{"formula": "Sr₂Mg₃O₅", "sg": "#71", "xc": "rigid-ion Morse (force field)", "conventional cell volume (20 atoms) [Å³]": 262.0}
{"formula": "Hf₆Sn₂As", "sg": "#189", "xc": "DFT-HSE06", "conventional cell volume (Z = 1) [Å³]": 189.1}
{"formula": "Au₂GeSe₃", "sg": "#44", "xc": "DFT-PBEsol", "conventional cell volume [Å³]": 297.2, "number of atoms in the cell": 12}
{"formula": "Hf2Ge", "sg": "I4/mcm", "xc": "DFT-r2SCAN", "conventional cell volume (12 atoms) [Å³]": 230.3}
{"formula": "ZrNiSn (zirconium nickel tin)", "sg": "#186", "xc": "MACE-MPA-0 (machine-learned potential)", "conventional cell volume [Å³]": 111.4, "number of formula units Z": 2}
{"formula": "Cs₃Mg₃BrCl₈", "sg": "#8", "xc": "SevenNet-0 (machine-learned potential)", "conventional cell volume (30 atoms) [Å³]": 879.5}
{"formula": "α-Sn", "sg": "Fd-3m", "xc": "PET-OMAD-S (machine-learned potential)", "conventional cell volume [Å³]": 278.3, "number of atoms in the cell": 8}
{"formula": "WC (tungsten carbide)", "sg": "#186", "xc": "DFT-PBEsol", "conventional cell volume [Å³]": 49.45, "number of formula units Z": 2}
{"formula": "LaFe4Si2", "sg": "R-3m", "xc": "DFT-r2SCAN", "conventional cell volume (hexagonal axes, Z = 3) [Å³]": 331.4, "volume per atom [Å³]": 15.78}
{"formula": "Cu₅Rh₇", "sg": "#156", "xc": "PET-OMat-S (machine-learned potential)", "conventional cell volume (12 atoms) [Å³]": 160.2}
{"formula": "ZrTiN", "sg": "Pmn21", "xc": "DFT (LDA)", "conventional cell volume [Å³]": 81.47, "number of atoms in the cell": 6}
{"formula": "Co₃Zn₄", "sg": "#164", "xc": "DFT-r2SCAN", "conventional cell volume [Å³]": 87.29, "number of atoms in the cell": 7}
{"formula": "ordered BaZn₀.₅Mg₀.₅", "sg": "#44", "xc": "PET-OMat-S (machine-learned potential)", "conventional cell volume (8 atoms) [Å³]": 292.7}
{"formula": "Sc₂TaNbO₈", "sg": "#3", "xc": "RPBE", "conventional cell volume [Å³]": 145.9, "number of formula units Z": 1, "volume per atom [Å³]": 12.15}
{"formula": "CoPtSn₈", "sg": "#21", "xc": "DFT-r2SCAN", "conventional cell volume (Z = 2) [Å³]": 458.6}
{"formula": "Nb₃Ni", "sg": "#221", "xc": "DFT-PBE", "conventional cell volume [Å³]": 65.69, "number of atoms in the cell": 4}
{"formula": "Be2Zn4Se4STe", "sg": "P1", "xc": "DFT-r2SCAN", "conventional cell volume [Å³]": 254.3, "number of formula units Z": 1, "volume per atom [Å³]": 21.19}
{"formula": "CaRu₂GeAs", "sg": "#107", "xc": "r2SCAN-L", "conventional cell volume (Z = 2) [Å³]": 182.2}
{"formula": "WV₃O₈", "sg": "#65", "xc": "DFT-PBE", "conventional cell volume (24 atoms) [Å³]": 251.7}
{"formula": "InGaN2", "sg": "P3m1", "xc": "GFN1-xTB (tight binding)", "conventional cell volume [Å³]": 59.92, "number of formula units Z": 1}
{"formula": "Ag₄V₂O₇ (silver pyrovanadate)", "sg": "#61", "xc": "DFT-PBEsol", "remark": "it relaxed far from the starting structure", "conventional cell volume (Z = 16) [Å³]": 2918, "volume per atom [Å³]": 14.03}
{"formula": "CdHgSSe", "sg": "R3m", "xc": "vdW-DF-cx", "conventional cell volume (hexagonal axes) [Å³]": 319.2, "number of formula units Z": 3, "volume per atom [Å³]": 26.60}
{"formula": "zinc-blende GaAs", "sg": "F-43m", "xc": "DFT-PBEsol", "conventional cell volume [Å³]": 181.4, "number of formula units Z": 4, "volume per atom [Å³]": 22.68}
{"formula": "MgZn₃Se₄", "sg": "#215", "xc": "DFT-r2SCAN", "conventional cell volume [Å³]": 188.9, "number of formula units Z": 1}
{"formula": "In₃AlN₄", "sg": "#156", "xc": "PET-MAD-S 1.6 (machine-learned potential)", "conventional cell volume [Å³]": 113.8, "number of formula units Z": 1}
{"formula": "Au3SbO6", "sg": "Cmmm", "xc": "DFT-PBEsol", "conventional cell volume (Z = 2) [Å³]": 267.2}
{"formula": "WAg", "sg": "#166", "xc": "EAM (force field)", "conventional cell volume (hexagonal axes) [Å³]": 104.9, "number of atoms in the cell": 6}
{"formula": "Ta7Fe6B2C6", "sg": "P6/m", "xc": "DFT-PBE", "conventional cell volume (21 atoms) [Å³]": 234.6, "volume per atom [Å³]": 11.17}
{"formula": "Nb₃C₃Sb", "sg": "#8", "xc": "DFT-r2SCAN", "conventional cell volume (14 atoms) [Å³]": 193.6, "volume per atom [Å³]": 13.83}
{"formula": "Ag2In2SSe3", "sg": "C2", "xc": "DFT (LDA)", "conventional cell volume [Å³]": 408.7, "number of atoms in the cell": 16}
{"formula": "V₃InO₆", "sg": "#146", "xc": "MACE-MPA-0 (machine-learned potential)", "conventional cell volume (hexagonal axes) [Å³]": 336.6, "number of formula units Z": 3, "volume per atom [Å³]": 11.22}
{"formula": "CaMg2AsP", "sg": "P3m1", "xc": "DFT-r2SCAN", "conventional cell volume [Å³]": 111.6, "number of atoms in the cell": 5}